formula	space group	system	functional	result
Ba2CrS3	Pnma	-	r²SCAN+rVV10	formation energy -1.88 eV per atom
rhombohedral Cl8CsGa2Tl	R-3, no. 148	-	r²SCAN+rVV10	electron mass (in the ab plane) 0.57 m_e; electron mass (along c) 0.73 m_e
Ti3IrTe6	R-3	-	r²SCAN	electrons per atom (filled shells, Ir 5d) 8.2; band centre from the Fermi level (filled shells, Ir 5d) -3.21 eV; electrons per atom (filled shells, Ti 3d) 2.9; band centre from the Fermi level (filled shells, Ti 3d) -2.18 eV; electrons per atom (filled shells, Te 5s) 1.8; band centre from the Fermi level (filled shells, Te 5s) -11.89 eV
monoclinic Mo2V9	C2/m, no. 12	substitutional Zr impurity at the vanadium site (Zr_V) (site 3 of 5), with 11.1% zirconium	r²SCAN	lattice constant a 12.49 Å; lattice constant b 4.425 Å; lattice constant c 6.552 Å; mean distance from the doped site to its 14 nearest neighbours 2.881 Å; change in volume per atom 5.758 %
orthorhombic LaSbTe	Pnma, no. 62	-	r²SCAN+rVV10	distance to the next valence band 0.26 eV
cubic BIr6Y2	Fm-3m, no. 225	-	r²SCAN	unscreened plasma energy of free electrons 5.60 eV; lowest plasmon 13.77 eV; sunlight absorbed by an opaque piece 41 %; daylight through a 10 nm film 27 %; mean interband ε2 from 800 to 2500 nm 34
cubic Cl6K2Tc	Fm-3m, no. 225	-	r²SCAN+rVV10	distance to the next valence band of its spin 0.17 eV
AlB2-type B2Mg	P6/mmm, no. 191	electrons as charge carriers	HSE06 with spin–orbit coupling	Seebeck coefficient at 900 K (doping 1e+18 per cm³) 8 μV/K; Seebeck coefficient at 900 K (doping 1e+19 per cm³) 8 μV/K; Seebeck coefficient at 900 K (doping 1e+20 per cm³) 8 μV/K; Seebeck coefficient at 900 K (doping 1e+21 per cm³) 8 μV/K
topaz-type Al2F2GeO4(010) slab	-	F termination above AlO	r²SCAN	surface energy 1.13 J/m²
Ba4SbSe2Br	I4/mmm	-	r²SCAN+rVV10	nearest neighbours (Ba–Sb) 3.33 Å; nearest neighbours (Ba–Br) 3.37 Å; nearest neighbours (Ba–Se) 3.37 Å
monoclinic Bi3Ge4InTe10	Pm, no. 6	neutral Ge-site vacancy (V_Ge) (site 2 of 4), supercell of 36 atoms	HSE	density of states within about 0.4 eV of the Fermi level 0.212 states/eV per atom
Rb3NaFe2Cl8	C2/m	-	HSE	calculated least direct gap 3.70 eV